AM05 gives GaAlNa2S4 (No. 82) a unit-cell volume of 366.3 Å³, a number of atoms in the cell of 16 and a volume per atom of 22.90 Å³. DFT-r2SCAN predicts that LaTaO4 (C2/c) has a cell volume V (Z = 4) of 331.7 Å³. SevenNet-0 (machine-learned potential) gives Ca3SrS4 (No. 166) a volume of the unit cell (hexagonal axes) of 586.0 Å³ and a number of formula units Z of 3. MACE-MPA-0 (machine-learned potential) gives Sn2AgCuN2O2 (No. 6) a unit cell volume (8 atoms) of 144.2 Å³. PET-MAD-S 1.6 (machine-learned potential) gives brannerite-type zinc metavanadate (No. 12) a conventional cell volume (18 atoms) of 197.7 Å³ and a volume per atom of 10.98 Å³. DFT-r2SCAN predicts that Cd4MgTe5 (No. 119) has a unit cell volume of 699.0 Å³, a number of formula units Z of 2 and a volume per atom of 34.95 Å³. rMS-RPBEl predicts that TiV3CN3 (Pm-3m) has a unit cell volume (Z = 1) of 71.90 Å³. r2SCAN+U gives monoclinic WCdSr2O6 a unit cell volume of 273.4 Å³ and a number of formula units Z of 2. DFT-r2SCAN gives Sr7Mg16TiO24 (Fmm2) a unit cell volume (Z = 4) of 2308 Å³. DFT-PBEsol predicts that Al3PSb2 (No. 119) has a unit-cell volume of 312.9 Å³ and a number of atoms in the cell of 12. PET-MAD-S 1.6 (machine-learned potential) predicts that Sn3CGe2 (No. 156) has a unit-cell volume (6 atoms) of 146.1 Å³. rev-vdW-DF2 predicts that NiBNP (No. 187) has a unit-cell volume of 54.75 Å³ and a number of formula units Z of 1. DFT-r2SCAN predicts that ZnCm6Si2S14 (No. 143) has a volume of the unit cell (23 atoms) of 498.6 Å³. DFT-r2SCAN gives HfNbWMo3 (P4mm) a unit cell volume (Z = 1) of 101.1 Å³. DFT (LDA) gives B2 iron monoaluminide a unit cell volume (Z = 1) of 22.31 Å³ and a volume per atom of 11.15 Å³. DFT (LDA) gives NaCl-type lanthanum antimonide a volume of the conventional unit cell of 263.8 Å³ and a number of atoms in the cell of 8. MACE-MPA-0+D3(BJ) (machine-learned potential) gives anatase hafnium oxide a cell volume (Z = 4) of 168.6 Å³ and a volume per atom of 14.05 Å³. DFT-r2SCAN gives NiCu3 (No. 225) a unit cell volume (Z = 4) of 179.1 Å³. DFT-r2SCAN gives rock-salt ScBi (Fm-3m) a cell volume V of 217.2 Å³, a number of atoms in the cell of 8 and a volume per atom of 27.15 Å³. RPBE gives M-type lutetium tantalate a cell volume V (Z = 4) of 296.1 Å³. MACE-MPA-0 (machine-learned potential) gives 51R-SiC (R3m) a conventional cell volume (hexagonal axes) of 1078 Å³, a number of formula units Z of 51 and a volume per atom of 10.57 Å³. PET-OMat-S (machine-learned potential) gives AlGaNiRu (No. 99) a volume of the unit cell (Z = 1) of 52.10 Å³. DFT-r2SCAN predicts that Pd4Sr3As4 (No. 47) has a unit cell volume of 238.4 Å³, a number of atoms in the cell of 11 and a volume per atom of 21.67 Å³. DFT-r2SCAN predicts that Pd5Mo3 (No. 25) has a unit cell volume of 121.1 Å³, a number of atoms in the cell of 8 and a volume per atom of 15.14 Å³. DFT-r2SCAN gives AlInZnCdAs2S2 (No. 4) a cell volume V of 381.4 Å³ and a number of atoms in the cell of 16. DFT-r2SCAN gives CaSrBa2S4 (No. 65) a unit cell volume (16 atoms) of 473.4 Å³ and a volume per atom of 29.59 Å³. DFT-r2SCAN predicts that CdPb4S3Se2 (No. 139) has a volume of the unit cell of 539.5 Å³, a number of atoms in the cell of 20 and a volume per atom of 26.97 Å³. r2SCAN+rVV10 gives Ba2Mg3MnSb4 (P3m1) a cell volume (Z = 1) of 316.0 Å³. DFT-HSE06 gives InSiO6As (No. 5) a unit cell volume (36 atoms) of 475.9 Å³. DFT-r2SCAN predicts that silica (SiO2) (No. 141) has a unit cell volume (12 atoms) of 102.5 Å³ and a volume per atom of 8.546 Å³. MACE-MPA-0 (machine-learned potential) predicts that AlNiFeMn (No. 216) has a unit-cell volume of 189.7 Å³ and a number of formula units Z of 4. DFT-r2SCAN predicts that Al3AgCu3 (No. 1) has a cell volume (Z = 1) of 96.01 Å³.